Formula; Symmetry; Method; Result
Rb3CuMn2Br9; P-3m1, trigonal; r2SCAN+U+rVV10; "Cu-3d N(E_F) per eV per Cu atom 0.78; Mn-3d N(E_F) per eV per Mn atom 0.074; Br-4p N(E_F) per eV per Br atom 0.12"
K2CuNbS4; Fddd; r2SCAN+rVV10; isochoric specific heat capacity (298 K) 0.503 kJ/(kg K)
antiperovskite Ti3InN; -; HSE; volume 14.4 Å³/atom
AcLuO2Se; C2/m, monoclinic; MACE-MPA-0+D3(BJ) (machine-learned potential); B_0 93 GPa